Calculated properties

## Ti₂TaMo₃ (Cmmm, No. 65)
EAM (force field) results
Hill-averaged shear modulus GH: 86.07 GPa
Hill-averaged Young's modulus: 224.9 GPa
Poisson's ratio (Voigt–Reuss–Hill average): 0.306
polycrystalline longitudinal sound velocity: 5.698 km/s
speed of sound (shear waves, polycrystal): 3.011 km/s
elastic-constant Debye temperature TD: 394.0 K

## Zr₃Ni₄Si₂ (P6̄2m, No. 189), (101̄0) slab, film 16.3 angstroms in thickness
DFT-r2SCAN results
surface energy σ: 2.29 J m-2

## Li₂Ni₃F₈ (C2/m, No. 12)
r2SCAN+U results
occupation n_3d per Ni atom: 8.2
nickel 3d band centre (filled states only, valence band top at zero): -1.78 eV
occupation n_2p per F atom: 5.7
fluorine 2p band centre (filled states only, valence band top at zero): -3.12 eV

## MoAl₄ (Cm, No. 8)
DFT-r2SCAN results
second-order elastic constant C44: 68.2 GPa
second-order elastic constant C55: 72.6 GPa
second-order elastic constant C66: 77.4 GPa
second-order elastic constant C15: 21.9 GPa
second-order elastic constant C25: -0.5 GPa
second-order elastic constant C35: 13.4 GPa

## La₂Cu₄Zn₃In (P4̄m2, No. 115)
DFT-r2SCAN results
Vzz at the La nucleus: 2.70 ×10²¹ V/m²
quadrupole asymmetry parameter for lanthanum: 0.32
La quadrupolar coupling magnitude: 13.5 MHz
position of the highest-frequency peak in the lanthanum NQR spectrum: 2.85 MHz
Vzz at the In nucleus: -4.42 ×10²¹ V/m²
quadrupole asymmetry parameter for indium: 0.00

## Cs₃PaNp₂S₆ (C2/m, No. 12), Np-237 Mossbauer data
r2SCAN+rVV10 results
Np isomer shift relative to NpAl₂: 23 mm/s

## 2H-tungsten diselenide, Feᵢ defect
DFT-HSE06 results
double donor level (2+/+) above Ev: 0.05 eV
double donor level (2+/+) below Ec: 1.47 eV
donor level (+/0) above Ev: 1.45 eV
donor level (+/0) below Ec: 0.07 eV

## PdSnSe3 (C2/m)
r2SCAN+rVV10 results
energy above the ground-state hull: 46 meV per atom
E_coh: 3.58 eV per atom
ρ_calc: 5.80 g/cm3
ΔEf with SOC: -0.368 eV per atom